Ti$_5$Co$_6$Ni in Immm, #71 by r2SCAN → energy above hull 56 meV/atom, cohesive energy 5.02 eV/atom, states at Fermi level 0.54 per eV per atom, unenhanced Sommerfeld coefficient 15.4 mJ/(mol K²), density 7.04 g/cm³
ordered YNi$_2$Ge$_{0.5}$Si$_{1.5}$ in P-4m2, #115 by r2SCAN → energy above hull 17 meV/atom, cohesive energy 5.29 eV/atom, states at Fermi level 0.48 per eV per atom, unenhanced Sommerfeld coefficient 5.70 mJ/(mol K²), density 6.33 g/cm³